DFT results

We ran OFR2 on Ag2CuNTe4 in I-42m (remark: doubtful: it includes the strain energy of another functional's geometry) and found that its E − E(I-4 ordering) is 49.18 meV/atom.